First-principles data

monoclinic C3 Dy2 N6 [C2/m, #12] by rev-vdW-DF2 => unit cell volume 278.1 Å³, number of atoms in the cell 22
rhombohedral La2 N6 Nb1 Re1 [R3, #146] by r2SCAN+rVV10 => unit cell volume (hexagonal axes, 30 atoms) 390.6 Å³
monoclinic zinc tungsten oxide by B3LYP => unit cell volume 136.7 Å³, number of formula units Z 2
AuIn4S3 [Pmmn] by r2SCAN+rVV10 => unit cell volume (Z = 2) 387.8 Å³
SnTe3 [P4/nmm] by PET-OMat-S (machine-learned potential) => unit cell volume (Z = 2) 262.0 Å³
orthorhombic Ge1 O4 Te1 [Cmmm, #65] by MACE-MPA-0 (machine-learned potential) => unit cell volume 147.1 Å³, number of formula units Z 2, volume per atom 12.26 Å³
orthorhombic Ba1 Pd1 S2 [Cmcm, #63] by r2SCAN+rVV10 => unit cell volume (16 atoms) 405.0 Å³
SnGeO4 [Pc] by MACE-MPA-0 (machine-learned potential) => unit cell volume 230.3 Å³, number of formula units Z 2
tetragonal niobium subnitride [P4<sub>2</sub>/mnm, #136] by PBEsol => unit cell volume 80.35 Å³, number of formula units Z 2
GaAlN2 [R3m] by SevenNet-l3i5 (machine-learned potential) => unit cell volume (hexagonal axes) 134.0 Å³, number of formula units Z 3
hexagonal lutetium disilicide [P6/mmm, #191] by PBE+D3 => unit cell volume (3 atoms) 53.14 Å³
orthorhombic Ga2 La1 Mg1 Pd1 [F222, #22] by BEEF-vdW => unit cell volume (20 atoms) 428.9 Å³
trigonal Cr1 N1 V1 [P-31m, #162] by r2SCAN+rVV10 => unit cell volume 176.9 Å³, number of formula units Z 6, volume per atom 9.826 Å³
rhombohedral B1 Zr2 [R3m, #160] by r²SCAN => unit cell volume (hexagonal axes) 307.6 Å³, number of atoms in the cell 18
MgH2 [Pbcn] by r2SCAN+rVV10 => unit cell volume 238.6 Å³, number of atoms in the cell 24
trigonal S4 Ti1 W1 [P-3m1, #164] by r2SCAN+rVV10 => unit cell volume (Z = 12) 1332 Å³, volume per atom 18.50 Å³